DFT results

Compound & Symmetry & Case & Functional & Remark & Result \\
\hline
Ba$_2$Mg$_2$As$_2$O & #12 & - & r2SCAN & - & K/μ 1.52; longitudinal speed of sound 4.50 km s⁻¹; v$_t$ 2.66 km s⁻¹; mean sound velocity v$_m$ 2.95 km s⁻¹; Debye characteristic temperature 303 K; lower limit of lattice thermal conductivity 0.65 W m-1 K-1 \\
InGaZnO$_4$ & #10 & complex formed by a missing Zn atom and a Si-for-Ga substitution, ordered alloy phase & HSE06 & the host may rearrange around Si_Ga–v_Zn(+2); a lower state of Si_Ga–v_Zn(+2) may be missing; the host may rearrange around v_Zn(+1); a lower state of v_Zn(+1) may be missing & association energy for Si$_\text{Ga}^{•}$ + V$_\text{Zn}^{•}$ ⇌ (Si$_\text{Ga}$-V$_\text{Zn}$)$^{••}$ (positive = bound) 0.14 eV \\
V$_4$OF$_{11}$ & #2 & - & r2SCAN+U & - & effective mass of electrons (14° from the normal to the a–c plane) 28 m_e \\
Co2VSe4 & C2/m & - & HSE06 & - & calculated band gap 0.00 eV \\
AlRhO$_3$ & #194 & - & r2SCAN & - & magnetic moment per atom 0.00 μB/atom \\
D022 Ni$_3$Al & - & - & r2SCAN & - & cell volume per atom 11.0 A^3/atom \\
YNi$_2$Al$_2$ & #129 & - & r2SCAN & - & CIE 1976 lightness 81; a* value 0.00; b* 8; metric chroma C*$_{ab}$ 8 \\
Cd$_3$Te$_2$S & #156 & - & r2SCAN+rVV10 & - & V$_{zz}$ at the S nucleus -2.82 ×10²¹ V/m²; asymmetry parameter η of the S EFG tensor 0.00; magnitude of the S quadrupole coupling constant 4.74 MHz; position of the highest-frequency peak in the sulfur NQR spectrum 2.37 MHz \\
Ti2TeSe6 & C2/m & electrons & HSE06 + SOC & - & maximum S²σ/τ at 300 K for abs(S) ≥ 100 μV/K 22 ×10¹⁰ W/(m K² s) \\
AgCu2SbTe4 & I-42m & - & LDA & - & DOS near E$_F$ (about ±0.2 eV) 0.266 states/eV per atom \\
BiCuO$_2$ & #11 & antisite Cu on the Bi sublattice & r2SCAN+rVV10 with HSE06 band edges & further charges may be stable & N$_{unpaired}$ (q = 0) 0.00; N$_{unpaired}$ (q = -1) 1; N$_{unpaired}$ (q = -2) 0.00 \\
Cs2H4AsPO8 & C2 & - & HSE06+BSE & - & exciton binding energy (lowest direct state) 2.144 eV; lowest dipole-allowed exciton energy 4.494 eV; 589 nm refractive index with excitonic contributions included 1.635 \\
Be$_4$ZnSe$_5$ & #160 & - & PBEsol & without LO-TO splitting & highest-frequency Γ mode without LO–TO splitting 563 cm-1 \\
SrPdCl$_6$ & #166 & - & r2SCAN+rVV10 shifted to the HSE06 gap & - & refractive index for 589 nm light polarised normal to the c axis 3.08; refractive index along the c axis at 589 nm 3.55 \\
Fe2TaTe3 & P21/m & at 600 K & r2SCAN+rVV10 & - & ω at 50% κ$_{ph}$ accumulation 29 cm-1; ω at 90% κ$_{ph}$ accumulation 68 cm-1 \\
stack of two ZrNbS$_4$ monolayers & - & - & r2SCAN+rVV10 & - & interfacial normal stiffness 71.0 GPa/nm; interlayer shear force constant per unit area 21.0 GPa/nm; interlayer gap measured between outermost atom centers 2.90 angstrom \\